Simulation summary

Calculations on Ba2FeS3 (space group Pnma) with r²SCAN+rVV10 yield a volume of 26.2 Å³/atom.
Calculations on PdZr2Si2 (space group Immm) with DFT-HSE06 yield a volume of 16.9 Å³/atom.
With SevenNet-0 (machine-learned potential), we obtain for KGdO2 (space group R-3m) a volume of 19.7 Å³/atom.
With r²SCAN+rVV10, we obtain for AuInSe2 (space group R-3m) a volume of 27.1 Å³/atom.